[DFT (r2SCAN)] tetragonal Eu2MgWO6 in I4/m: effective valence band density of states (300 K) = 3.2e+21 cm⁻³, energy separation to the next valence band of the same spin = 0.00 eV
[r2SCAN+U] rhombohedral CoRh2TiO6 in R3: effective valence band density of states (300 K) = 1.5e+20 cm⁻³, energy separation to the next valence band of the same spin = 0.00 eV, energy offset to the valence-band maximum of the other spin channel = 0.07 eV
[r2SCAN+U] monoclinic CaTiF5 in P21/c: effective valence band density of states (300 K) = 1.4e+21 cm⁻³, energy separation to the next valence band of the same spin = 0.00 eV
[r2SCAN+U] Mg2CoNb2O8 in C2/c: effective valence band density of states (300 K) = 2.2e+20 cm⁻³, energy separation to the next valence band of the same spin = 0.06 eV, energy offset to the valence-band maximum of the other spin channel = 0.25 eV
[r2SCAN+U] triclinic Li4MnSnW2O12 in P1: effective valence band density of states (300 K) = 3e+20 cm⁻³, energy separation to the next valence band of the same spin = 0.05 eV, energy offset to the valence-band maximum of the other spin channel = 0.20 eV
[r2SCAN+rVV10] triclinic C26H30N2NiO4P2S4 in P-1: effective valence band density of states (300 K) = 4.6e+20 cm⁻³, energy separation to the next valence band of the same spin = 0.34 eV, energy offset to the valence-band maximum of the other spin channel = 0.56 eV
[DFT (r2SCAN)] monoclinic LiPaVO5 in C2/c: effective valence band density of states (300 K) = 5.4e+19 cm⁻³, energy separation to the next valence band of the same spin = 0.03 eV
[r2SCAN+U] triclinic K2MnSi3O8 in P1: effective valence band density of states (300 K) = 4.2e+20 cm⁻³, energy separation to the next valence band of the same spin = 0.49 eV, energy offset to the valence-band maximum of the other spin channel = 1.83 eV
[DFT (r2SCAN)] trigonal CaNiIO6 in P312: effective valence band density of states (300 K) = 1.8e+20 cm⁻³, energy separation to the next valence band of the same spin = 0.12 eV, energy offset to the valence-band maximum of the other spin channel = 0.77 eV
[r2SCAN+U] rhombohedral Ni2(OH)3Cl in R-3m: effective valence band density of states (300 K) = 5.8e+19 cm⁻³, energy separation to the next valence band of the same spin = 0.06 eV, energy offset to the valence-band maximum of the other spin channel = 1.08 eV
[r2SCAN+U] rhombohedral ZnCoFe4O8 in R3m: effective valence band density of states (300 K) = 1.1e+20 cm⁻³, energy separation to the next valence band of the same spin = 0.46 eV, energy offset to the valence-band maximum of the other spin channel = 0.54 eV
[r2SCAN+rVV10] trigonal CaHgUBr6 in P-31c: effective valence band density of states (300 K) = 1.5e+19 cm⁻³, energy separation to the next valence band of the same spin = 0.08 eV, energy offset to the valence-band maximum of the other spin channel = 0.21 eV
[DFT (r2SCAN)] cubic ZnMnCr4Se8 in F-43m: effective valence band density of states (300 K) = 1.1e+20 cm⁻³, energy separation to the next valence band of the same spin = 0.00 eV, energy offset to the valence-band maximum of the other spin channel = 0.58 eV
[DFT (r2SCAN)] BaRu2Xe5F22 in Fmmm: effective valence band density of states (300 K) = 4.3e+20 cm⁻³, energy separation to the next valence band of the same spin = 0.00 eV, energy offset to the valence-band maximum of the other spin channel = 0.22 eV
[r2SCAN+rVV10] monoclinic GdBrCl2 in C2/m: effective valence band density of states (300 K) = 7.4e+19 cm⁻³, energy separation to the next valence band of the same spin = 0.09 eV
[r2SCAN+U] monoclinic Na6Ni3MnSb2O12 in P2: effective valence band density of states (300 K) = 6.6e+20 cm⁻³, energy separation to the next valence band of the same spin = 0.00 eV, energy offset to the valence-band maximum of the other spin channel = 1.20 eV
[r2SCAN+rVV10] rhombohedral Bi6MnSe10 in R-3m: effective valence band density of states (300 K) = 1.6e+19 cm⁻³, energy separation to the next valence band of the same spin = 0.00 eV, energy offset to the valence-band maximum of the other spin channel = 0.02 eV
[r2SCAN+U+rVV10] Na2Mn2Br7 in C2/m: effective valence band density of states (300 K) = 1.2e+20 cm⁻³, energy separation to the next valence band of the same spin = 0.01 eV, energy offset to the valence-band maximum of the other spin channel = 0.15 eV
[DFT (r2SCAN)] monoclinic K3Sr2AmO6 in C2/m: effective valence band density of states (300 K) = 1.1e+21 cm⁻³, energy separation to the next valence band of the same spin = 0.00 eV, energy offset to the valence-band maximum of the other spin channel = 1.03 eV
[DFT (r2SCAN)] tetragonal BiAmO2Cl2 in P4mm: effective valence band density of states (300 K) = 1.6e+21 cm⁻³, energy separation to the next valence band of the same spin = 0.00 eV, energy offset to the valence-band maximum of the other spin channel = 1.35 eV
[r2SCAN+rVV10] K2AgNpCl8 in P2/m: effective valence band density of states (300 K) = 3.4e+20 cm⁻³, energy separation to the next valence band of the same spin = 0.00 eV, energy offset to the valence-band maximum of the other spin channel = 0.10 eV
[r2SCAN+U] monoclinic Cr4OF11 in P2: effective valence band density of states (300 K) = 1.4e+21 cm⁻³, energy separation to the next valence band of the same spin = 0.27 eV, energy offset to the valence-band maximum of the other spin channel = 2.04 eV
[r2SCAN+U] monoclinic Sr3NiScO6 in C2/c: effective valence band density of states (300 K) = 2.3e+20 cm⁻³, energy separation to the next valence band of the same spin = 0.00 eV, energy offset to the valence-band maximum of the other spin channel = 0.81 eV